We ran optB88-vdW on SrIrCuZn (space group R3m) and found that its unit cell volume (hexagonal axes, Z = 3) is 259.4 Å³.

We ran r²SCAN+U on Co1 H6 K2 O6 (space group R-3, #148) and found that its unit cell volume (hexagonal axes, Z = 3) is 427.1 Å³.

We ran PET-OMAD-S (machine-learned potential) on Al1 Ge2 In2 Rh1 Y3 (space group Ama2, #40) and found that its volume of the unit cell (Z = 4) is 742.6 Å³.

We ran SevenNet-l3i5 (machine-learned potential) on Au1 K1 Na2 O2 (space group Pnnm, #58) and found that its unit cell volume is 226.5 Å³ and its number of atoms in the cell is 12.

When WMoGeSi3 (space group Amm2) is calculated with r2SCAN, the unit cell volume is 165.8 Å³, the number of formula units Z is 2 and the volume per atom is 13.82 Å³.

When Ta9Sn2C6 (space group P-31m) is calculated with r2SCAN, the conventional cell volume is 247.4 Å³ and the number of atoms in the cell is 17.

We ran r²SCAN+rVV10 on As4 Cd1 In2 Pb1 (space group I-42m, #121) and found that its unit-cell volume is 461.1 Å³ and its number of formula units Z is 2.

When C15 ZrFe2 (space group Fd-3m) is calculated with optB86b-vdW, the unit cell volume is 338.6 Å³ and the number of atoms in the cell is 24.

We ran PBEsol on hcp Ru (space group P63/mmc, #194) and found that its unit-cell volume (2 atoms) is 26.63 Å³ and its volume per atom is 13.31 Å³.

When NdTcB2O8 (space group P-1) is calculated with r²SCAN+rVV10, the volume of the unit cell is 324.0 Å³ and the number of atoms in the cell is 24.

When C6H6N2O4 (space group Pc) is calculated with r²SCAN+rVV10, the volume of the conventional unit cell is 317.5 Å³ and the number of atoms in the cell is 36.

We ran r2SCAN on Ca1 Cu2 Sn1 (space group Fm-3m, #225) and found that its volume of the conventional unit cell is 289.0 Å³ and its number of atoms in the cell is 16.

We ran r2SCAN on Ca1 Hf1 N2 (space group P63/mmc, #194) and found that its unit-cell volume is 103.9 Å³ and its number of formula units Z is 2.

When Ba1 Cu3 Nb1 O5 (space group I4mm, #107) is calculated with r2SCAN, the unit cell volume (Z = 2) is 326.6 Å³.

We ran PBEsol on Ta3Sb (space group Pm-3n) and found that its conventional cell volume is 143.8 Å³, its number of formula units Z is 2 and its volume per atom is 17.97 Å³.

We ran TM on MgNbRh2 (space group P4/mmm) and found that its volume of the unit cell is 61.04 Å³ and its number of atoms in the cell is 4.